Simulation summary

Within PET-MAD-S 1.6 (machine-learned potential), tetragonal Ru2GaP (ruthenium gallium phosphide) (P4/mmm) is found to have a lowest optical phonon at the zone centre (negative if imaginary) of 85.71 cm⁻¹.
the CoAl(110)/rock salt-structured HfC(110) interface was studied in r2SCAN+rVV10, where its spacing equals 1.97 Å.
Within r2SCAN, tetragonal Ir-In compound IrIn3 (P4_2/mnm) is found to have an elastic constant (C11) of 177 GPa, an elastic constant (C12) of 68.5 GPa, an elastic constant (C13) of 65.8 GPa, an elastic constant (C33) of 125 GPa, an elastic constant (C44) of 57.6 GPa and an elastic constant (C66) of 61.3 GPa.
trigonal In2GaN3 (indium gallium nitride) (P-3m1) (ε_[0001] = +0.75%, uniaxial) was studied in PBEsol, where its lowest optical phonon at the zone centre (negative if imaginary) equals 103.7 cm⁻¹.
A hydrogen interstitial defect (H_i) in monoclinic As2 Ba2 Ge1 (P2_1/c) was studied in the study of a defect (r2SCAN, against HSE06's band edges), where its defect's formation energy in mid-gap, under the growth that favours it equals 1.32 eV.
The neutral chlorine vacancy (V_Cl) (site 2 of 2) in tetragonal As1 Cl5 Fr2 (I4mm) (supercell of 32 atoms) was studied in r2SCAN, where its net spin moment of the cell equals 1 μB and its largest spin moment on one atom equals 0.355 μB.
Within r2SCAN+rVV10, monoclinic Hf6C5 (hafnium carbide) (C2/m) is found to have a density of 12.60 g/cm³, an energy above competing phases of -14 meV/atom, a cohesive energy of 8.22 eV/atom and a states at Fermi level of 0.21 per eV per atom.
Within MS2, NiSO4·H2O (C2/c) is found to have a spin moment of Ni of 1.68 μB.
Within r2SCAN+rVV10, monoclinic LaTaO4(100) deposited on monoclinic La2Si2O7(011) is found to have a work of separation of 1.71 J/m², a shortest distance across of 2.31 Å and an interface dipole of 1.78 eV.
orthorhombic Ta-Mn-Al compound TaMnAl (Imma) was studied in r2SCAN (remark: metallic, and in good metals electrons carry most of the heat), where its bulk over shear modulus equals 1.17, its longitudinal sound speed equals 5.73 km/s, its transverse sound speed equals 3.62 km/s, its mean sound speed equals 3.99 km/s, its Debye temperature equals 482 K and its minimum lattice thermal conductivity equals 1.2 W/(m K).
Within r2SCAN, monoclinic Y2Mn3Si5 (yttrium manganese silicide) (Cm) is found to have a net moment of 0.01 μB per atom.
La4N2Br (R-3m) was studied in HSE06, where its calculated band gap equals 0.00 eV.